{"compound": "CdIn4P4Se", "space_group": "R3m", "system": "P antisite on the Se site (P_Se), at the chemical potential limit most favorable to the defect", "method": "r²SCAN+rVV10 with HSE06 band edges", "formation energy (charge +1, Fermi level at VBM) [eV]": 1.56, "formation energy (charge 0, Fermi level at VBM) [eV]": 1.02, "formation energy (charge -1, Fermi level at VBM) [eV]": 1.07}
{"compound": "orthorhombic barium germanate", "system": "interstitial O (O_i), at the chemical potential limit most favorable to the defect", "method": "r²SCAN with HSE06 band edges", "formation energy (charge +2, Fermi level at VBM) [eV]": 0.72, "formation energy (charge +1, Fermi level at VBM) [eV]": 0.81, "formation energy (charge 0, Fermi level at VBM) [eV]": 2.17, "formation energy (charge -1, Fermi level at VBM) [eV]": 5.13, "formation energy (charge -2, Fermi level at VBM) [eV]": 8.39}